Ti2IrPdGa2 [P-6m2, no. 187] | r²SCAN | minimum iridium–gallium bond distance d_min 2.53 Å | minimum palladium–gallium bond distance d_min 2.53 Å | Ti–Ti nearest-neighbor distance 2.57 Å